{"formula": "WRhNi6", "sg": "I4/mmm", "case": "(100) surface, 3.6 Å film", "xc": "DFT (PBEsol)", "magnetic moment [Bohr magnetons per atom]": 0.1}